Calculated properties

Task: estimate the r²SCAN+SOC result for BaSr$_4$ (R-3m).
Answer: cell volume V (hexagonal axes) 860.7 Å³ and number of formula units Z 3

Task: estimate the r2SCAN meta-GGA result for BaInSnH (P3m1).
Answer: cell volume V (4 atoms) 107.3 Å³

Q: What does DFT (PBEsol) give for PbGeSi$_3$ (Imm2)?
A: The cell volume V (20 atoms) is 476.1 Å³ and the volume per atom is 23.81 Å³.

Q: What does r2SCAN meta-GGA give for CaLaCo$_2$Ni$_6$B$_2$ (Cmmm)?
A: The cell volume V (Z = 2) is 306.0 Å³.

Q: What does rVV10 give for ZrMo3S5Te3 (P3m1)?
A: The cell volume V is 263.9 Å³ and the number of formula units Z is 1.

Q: What does DFT-LDA give for PbTiO$_3$ (lead titanate) (Amm2)?
A: The cell volume V (Z = 2) is 119.8 Å³.

Q: What does LAK give for Y$_6$Ga$_2$O (Fm-3m)?
A: The cell volume V is 891.1 Å³ and the number of formula units Z is 4.

Task: estimate the r²SCAN+rVV10 result for ZrI$_3$ (zirconium triiodide) (Pmmn).
Answer: cell volume V 614.1 Å³, number of formula units Z 4 and volume per atom 38.38 Å³

Task: estimate the PET-MAD-S 1.6 (machine-learned potential) result for NbMo4 (P-1).
Answer: cell volume V (5 atoms) 80.77 Å³

Q: What does r2SCAN meta-GGA give for Ca$_4$SeS$_3$ (Pm-3m)?
A: The cell volume V (8 atoms) is 191.0 Å³.

Task: estimate the PBEsol+D3 result for wurtzite zinc selenide (P6$_3$mc).
Answer: cell volume V 89.33 Å³, number of formula units Z 2 and volume per atom 22.33 Å³

Q: What does DFT (PBEsol) give for LaZnPO (R-3m)?
A: The cell volume V (hexagonal axes) is 430.3 Å³ and the number of atoms in the cell is 24.

Q: What does DFT (PBE) give for SmFe3Al9 intermetallic (C2/m)?
A: The cell volume V (26 atoms) is 397.0 Å³.

Q: What does rVV10 give for CS$_2$ (carbon disulfide) (P4$_2$/mnm)?
A: The cell volume V is 154.7 Å³, the number of formula units Z is 2 and the volume per atom is 25.79 Å³.

Task: estimate the DFT (PBEsol) result for SnSiO$_4$ (C2).
Answer: cell volume V (24 atoms) 434.3 Å³ and volume per atom 18.09 Å³

Task: estimate the DFT (PBEsol) result for RuNi$_3$Ge$_2$Si$_2$ (Amm2).
Answer: cell volume V (Z = 2) 199.5 Å³ and volume per atom 12.47 Å³